Calculated properties

| Formula | Symmetry | Theory | Remark | Result |
|---|---|---|---|---|
| monoclinic SiTeS<sub>4</sub> | P2<sub>1</sub>/c, no. 14 | r²SCAN+rVV10 | - | volume of the conventional unit cell 586.6 Å³; number of atoms in the cell 24; volume per atom 24.44 Å³ |
| monoclinic zirconium triiodide | C2/m, no. 12 | r²SCAN+D4 | - | volume of the conventional unit cell 616.6 Å³; number of atoms in the cell 16 |
| tetragonal TlTa<sub>3</sub> | P4/mmm, no. 123 | DFT (LDA) | - | volume of the conventional unit cell (Z = 1) 73.07 Å³ |
| cubic SnAu<sub>2</sub>Li | Fm-3m, no. 225 | DFT-HSE06 | - | volume of the conventional unit cell 289.6 Å³; number of atoms in the cell 16 |
| CdIn2O4 | P-42m | DFT-HSE06 | - | volume of the conventional unit cell 123.5 Å³; number of formula units Z 1 |
| tetragonal Ni<sub>3</sub>Co<sub>3</sub>FeMn | P-4m2, no. 115 | MACE-MPA-0 (machine-learned potential) | - | volume of the conventional unit cell (Z = 1) 91.12 Å³ |
| LiAuB2C2 | P-3m1 | MACE-MPA-0 (machine-learned potential) | doubtful: it relaxed to a cell whose proportions differ from the given one's by over 8% | volume of the conventional unit cell 83.16 Å³; number of formula units Z 1 |
| orthorhombic Pt<sub>5</sub>Pd<sub>5</sub>Ba<sub>2</sub> | Pmmm, no. 47 | DFT-r2SCAN | - | volume of the conventional unit cell (12 atoms) 230.3 Å³ |
| m-lithium metazirconate | - | r²SCAN0 | - | volume of the conventional unit cell 239.3 Å³; number of atoms in the cell 24; volume per atom 9.970 Å³ |
| orthorhombic HgCdPCl | Pmm2, no. 25 | PBE+D3(BJ) | - | volume of the conventional unit cell (Z = 1) 112.4 Å³ |
| tetragonal Cd<sub>4</sub>Mg<sub>2</sub>YLa | P4/mmm, no. 123 | GAM | - | volume of the conventional unit cell 204.6 Å³; number of atoms in the cell 8 |
| tetragonal rubidium azide | P4/mmm, no. 123 | DFT-PBEsol | - | volume of the conventional unit cell (Z = 1) 76.65 Å³ |
| cubic strontium hexaboride | Pm-3m, no. 221 | DFT-r2SCAN | - | volume of the conventional unit cell 73.50 Å³; number of formula units Z 1 |
| tetragonal Ru<sub>2</sub>ScLiO<sub>6</sub> | I-42m, no. 121 | DFT-PBEsol | - | volume of the conventional unit cell 213.7 Å³; number of formula units Z 2; volume per atom 10.69 Å³ |
| rhombohedral Pt<sub>15</sub>Ba<sub>4</sub>K<sub>4</sub> | R3m, no. 160 | DFT-r2SCAN | - | volume of the conventional unit cell (hexagonal axes, 69 atoms) 1466 Å³ |
| Ba2NbSnO6 | P4/mmm | DFT-PBEsol | - | volume of the conventional unit cell 141.9 Å³; number of atoms in the cell 10 |
| monoclinic W<sub>3</sub>NbSe<sub>3</sub>S<sub>5</sub> | Pm, no. 6 | r²SCAN+D3(BJ) | - | volume of the conventional unit cell (12 atoms) 233.4 Å³; volume per atom 19.45 Å³ |
| cubic AlCuNiZr | F-43m, no. 216 | MS-PBEl | - | volume of the conventional unit cell (Z = 4) 232.1 Å³ |
| epsilon-HfH2 | I4/mmm | DFT-r2SCAN | - | volume of the conventional unit cell 51.98 Å³; number of atoms in the cell 6; volume per atom 8.663 Å³ |
| cubic UCoBa<sub>2</sub>O<sub>6</sub> | Fm-3m, no. 225 | CHGNet 0.3.0 (machine-learned potential) | - | volume of the conventional unit cell (Z = 4) 603.4 Å³ |
| rhombohedral TiCrBiPbO<sub>6</sub> | R3, no. 146 | r²SCAN+U | - | volume of the conventional unit cell (hexagonal axes, Z = 3) 363.9 Å³ |
| Ag | Im-3m | r²SCAN-L | - | volume of the conventional unit cell 35.71 Å³; number of atoms in the cell 2; volume per atom 17.85 Å³ |
| cubic PaLuRa<sub>2</sub>O<sub>6</sub> | Fm-3m, no. 225 | DFT-r2SCAN | - | volume of the conventional unit cell 679.2 Å³; number of formula units Z 4 |
| tetragonal Co<sub>4</sub>BaSe<sub>4</sub> | I4/m, no. 87 | DFT-r2SCAN | - | volume of the conventional unit cell 364.5 Å³; number of atoms in the cell 18; volume per atom 20.25 Å³ |